At the r2SCAN meta-GGA level, monoclinic Ra₃Zn₂Ga (#15) shows a unit cell volume of 892.8 Å³, a number of atoms in the cell of 24 and a volume per atom of 37.20 Å³. According to r2SCAN meta-GGA, Zr3In (Pm-3n) has a unit cell volume (Z = 2) of 179.8 Å³. At the r²SCAN+rVV10 level, rhombohedral AlOF (#160) shows a unit cell volume (hexagonal axes, 9 atoms) of 93.69 Å³. According to DFT (PBEsol), hexagonal LuCuSi (#194) has a unit cell volume (Z = 2) of 101.3 Å³ and a volume per atom of 16.88 Å³. According to r2SCAN meta-GGA, rhombohedral LaEu₂Pt₇B₂ (#166) has a unit cell volume (hexagonal axes, 36 atoms) of 618.8 Å³. At the MACE-MPA-0 (machine-learned potential) level, rhombohedral LaYO₃ (#161) shows a unit cell volume (hexagonal axes) of 483.9 Å³ and a number of formula units Z of 6. At the PET-MAD-S 1.6 (machine-learned potential) level, orthorhombic Ta₃TiC₄ (#47) shows a unit cell volume (8 atoms) of 86.99 Å³ and a volume per atom of 10.87 Å³. According to DFT-LDA, ilmenite AgSbO₃ (#148) (remark: doubtful: it relaxed to a cell whose proportions differ from the given one's by over 8%) has a unit cell volume (hexagonal axes) of 396.3 Å³, a number of formula units Z of 6 and a volume per atom of 13.21 Å³. According to DFT (PBE), tetragonal CsZnSb (#129) has a unit cell volume of 210.5 Å³ and a number of atoms in the cell of 6. At the EAM (force field) level, L21 Co₂FeAl shows a unit cell volume (Z = 4) of 194.5 Å³. At the r2SCAN meta-GGA level, tetragonal GdCo₂Ga₂ (#139) shows a unit cell volume of 162.6 Å³ and a number of atoms in the cell of 10. At the SG4 level, orthorhombic In (#63) shows a unit cell volume (4 atoms) of 102.3 Å³.